Calculated properties

* Nb14RhIr (Cmmm, No. 65): r2SCAN meta-GGA volume 17 Å³/atom
* (01-1)-oriented Au2Sb3Xe2F19 surface (P-1, No. 2), terminated by half a plane of F over F, half a plane of F and Sb, from the bulk band edges: HSE06 hybrid DFT surface ionization energy 9.1 eV